First-principles data

Q: What does a learned potential give for amorphous silicon yttrium aluminum titanium oxynitride (Y/(Si+Y+Al+Ti) = 0.13, Al/(Si+Y+Al+Ti) = 0.09, Ti/(Si+Y+Al+Ti) = 0.07, N/(N+O) = 0.05)?
A: The density is 2.702 g/cc, the number density (ρ_N) is 69.498 atoms/nm³ and the mean coordination number (CN) of cations is 4.350.

Q: What does DFT-r2SCAN give for MoO3 (space group P6_322)?
A: The density is 4.07 g/cc, the energy relative to the most stable decomposition products is 17 meV atom⁻¹ and the atomisation energy per atom is 5.59 eV atom⁻¹.
In the lab, MoO3 (Pnma) shows a density of 4.696 g/cm³ (299 K). In the lab, MoO3 (rhombic, Pnma) shows a cohesive energy of 5.5367 eV per atom (0 K).